Calculated properties

With r²SCAN, we obtain for a (20-23) slab of Mo₃N₆W in P6₃/mcm, No. 193 a surface energy of 2.5 J m-2.